1. In₂Al₃Sb₅ (I4̄m2, tetragonal), at 1 GPa: r2SCAN lowest optical phonon at the zone centre (negative if imaginary) 38.89 cm⁻¹
2. CuSiO3 (Pmma), +1% biaxial strain in the (001) plane, other dimensions held: r2SCAN+rVV10 (remark: not the ground state) net moment 0.20 μB per atom
3. alpha-Hg₂MoO₄, negative charge carriers (e⁻): HSE06 + spin-orbit coupling Seebeck coefficient at 600 K (doping 1e+18 per cm³) -668 μV/K, Seebeck coefficient at 600 K (doping 1e+19 per cm³) -470 μV/K, Seebeck coefficient at 600 K (doping 1e+20 per cm³) -276 μV/K, Seebeck coefficient at 600 K (doping 1e+21 per cm³) -108 μV/K
4. Sr₃VBiO₈ (R3m, rhombohedral): r2SCAN+D3(BJ)-ATM (remark: doubtful) hole mass (harmonic mean over directions) 4.900 m_e